Simulation summary

formula; symmetry; case; method; remark; result
monoclinic Sn2TeSe6; C2/m, No. 12; sheet, 2 layers; vdW-DF-C09; -; cleavage energy 0.41 J/m^2
monoclinic LiCePa2Se4; P2/m, No. 10; -; r2SCAN; -; "Ce-projected spin moment magnitude from a calculation with spin-orbit coupling 0.96 μ_B; total spin magnetic moment with spin-orbit coupling 2.34 μB per formula unit"
palmierite-type K2PbMo2O8; -; -; r2SCAN+rVV10; doubtful; electron effective mass m* 1.46 m₀
SiGe3; R3m; -; Tersoff (force field); -; lowest zone-center optical phonon frequency (negative if imaginary) 80.04 1/cm